PBEsol gives Sc3AlSe3S3 (R3, no. 146) a formation energy of -1.56 eV/atom.
r2SCAN+rVV10 predicts that Sr2BiGaSe5 (Cmc21) has a formation energy of -1.40 eV/atom.
r2SCAN+rVV10 predicts that Ca2InBi2 (P6_3/mmc, no. 194) has a formation energy of -0.69 eV/atom.
r²SCAN predicts that Zn2Ga3Sn (Cmcm, no. 63) has a formation energy of 0.13 eV/atom.